Calculated properties

compound  space group  method  v_t (polycrystal) [km s⁻¹]  Debye temperature (elastic) [K]
Ag₂CuO₆ScY₂  C2, #5  DFT (PBEsol)  2.525  344.5
ordered NiSi₀.₁₂₅Ge₀.₈₇₅  R3, #146  PET-OMat-S (machine-learned potential)  1.765  253.6
ordered AgAl₀.₅Ga₀.₅SeTe  C2, #5  DFT (PBEsol)  1.766  197.3
Rh₃RuSn₈  P422, #89  SevenNet-0 (machine-learned potential)  1.493  184.5
Al₂Co₂CuIrMn₂  I222, #23  SevenNet-0 (machine-learned potential)  1.982  286.4
Hf8FeCoZn2  I4/mmm  r2SCAN meta-GGA  2.259  282.9
FePPd  P4/nmm, #129  rVV10  2.363  335.5
ordered Ba₀.₅Sr₀.₅Al₂S₂Se₂  C222, #21  r2SCAN meta-GGA  2.455  272.1